First-principles data

[r2SCAN with HSE06 band edges] ferroelectric orthorhombic HfO2, point defect Cu(i) (remark: further charges may be stable): ZPL of the conduction-band-to-defect transition (initial charge state +2) = 4.12 eV, Franck–Condon relaxation energy on electron trapping by the +2 charge state = 1.19 eV, luminescence peak if a centre of charge +2 captures an electron radiatively = 2.94 eV, photoluminescence linewidth at 300 K for recombination of a conduction-band electron with the defect in charge state +2 = 0.71 eV
[r2SCAN+rVV10] intermetallic Sr3Ir (Cmcm, No. 63): compression modulus = 24 GPa
[r2SCAN] intermetallic Pd4Cu5Ag (P4/mmm, No. 123): average interband contribution to Im(ε) in the 800–2500 nm range = 29
[r2SCAN] thulium nickel boride (Tm3Ni7B2) (P6_3/mmc, No. 194): shortest Ni–B bond length = 2.03 angstrom, distance between nearest nickel atoms = 2.48 angstrom, shortest Tm–Ni bond length = 2.88 angstrom
[r2SCAN] intermetallic Sr2Ir2Al (Immm, No. 71): Al quadrupolar coupling constant C_Q (absolute value) = 16.3 MHz, highest zero-field quadrupole resonance frequency of the Al nuclei = 4.74 MHz
[SOGGA] intermetallic NbRu2 (Immm, No. 71): minimum optical phonon frequency ω_min at the Γ point (imaginary modes negative) = 113.4 cm^-1
[r2SCAN] Rb3Ta3O6(BO3)2 (P-62m, No. 189): shortest B–O bond length = 1.37 angstrom, shortest Ta–O bond length = 1.94 angstrom, shortest Rb–O bond length = 2.83 angstrom
[r2SCAN] Ba2InO3Cl (P4/nmm): compression modulus = 72 GPa